{"formula": "Bi2Y4AsTe", "sg": "P2/m, No. 10", "xc": "r²SCAN", "cell volume V (8 atoms) [Å³]": 233.5}
{"formula": "TaNiN2", "sg": "P-6m2, No. 187", "xc": "PBE", "cell volume V [Å³]": 41.10, "number of formula units Z": 1}
{"formula": "ZnLiNaTe2", "sg": "I-4m2, No. 119", "xc": "PBEsol", "unit cell volume [Å³]": 258.0, "number of formula units Z": 2, "volume per atom [Å³]": 25.80}
{"formula": "maricite-type VAgMgO4", "xc": "PBE+U", "cell volume (28 atoms) [Å³]": 349.2}
{"formula": "RuPd4PtSi3", "sg": "Amm2", "xc": "PBEsol", "cell volume V [Å³]": 252.0, "number of formula units Z": 2}
{"formula": "CsTlInNbTe4", "sg": "I222", "xc": "PBEsol", "cell volume V (16 atoms) [Å³]": 594.7, "volume per atom [Å³]": 37.17}
{"formula": "SrCaPb2TeSe3", "sg": "Pm", "xc": "PET-OMat-S (machine-learned potential)", "conventional cell volume [Å³]": 249.9, "number of atoms in the cell": 8, "volume per atom [Å³]": 31.24}
{"formula": "BiSn2Li5", "sg": "P-3m1, No. 164", "xc": "r²SCAN+rVV10", "cell volume V (Z = 1) [Å³]": 166.9, "volume per atom [Å³]": 20.86}
{"formula": "ScYLi2Se4", "sg": "P2/m, No. 10", "xc": "r²SCAN", "unit cell volume (Z = 1) [Å³]": 175.6, "volume per atom [Å³]": 21.95}
{"formula": "LaNiO3", "sg": "R-3c", "xc": "PBE", "volume of the unit cell (hexagonal axes, 30 atoms) [Å³]": 344.4}
{"formula": "HfGe2N4", "sg": "R3m", "xc": "PBEsol", "conventional cell volume (hexagonal axes, 42 atoms) [Å³]": 468.9}
{"formula": "KEuSe2O8", "sg": "P-1, No. 2", "xc": "r²SCAN", "cell volume V [Å³]": 355.2, "number of atoms in the cell": 24}
{"formula": "InNaSi2O6 pyroxene", "xc": "MACE-MPA-0 (machine-learned potential)", "conventional cell volume [Å³]": 485.0, "number of atoms in the cell": 40}
{"formula": "LaMnO3", "sg": "Imma", "xc": "r²SCAN+U", "unit-cell volume [Å³]": 241.6, "number of atoms in the cell": 20, "volume per atom [Å³]": 12.08}
{"formula": "La3BN4", "sg": "R-3c, No. 167", "xc": "r²SCANh", "unit-cell volume (hexagonal axes) [Å³]": 724.3, "number of atoms in the cell": 48, "volume per atom [Å³]": 15.09}
{"formula": "Sb2TeSe2", "sg": "R3m, No. 160", "xc": "rev-vdW-DF2", "unit cell volume (hexagonal axes) [Å³]": 435.0, "number of atoms in the cell": 15}